At the r2SCAN with HSE06 band edges level, Mn_Cu in Ag3Cu3P2S8 (space group #1) (1a site at (0.49, 0.86, 0.75)) shows a no. of unpaired e⁻ (charge +1) of 5, a no. of unpaired e⁻ (charge 0) of 4 and a no. of unpaired e⁻ (charge -2) of 4.
At the r2SCAN with HSE06 band edges level, Dy on Li's site in LiMg4Os2H13 (space group P63/mmc) (in equilibrium with the phases into which the crystal would decompose) (remark: further charges may be stable) shows a formation energy with the Fermi level at midgap of -0.50 eV.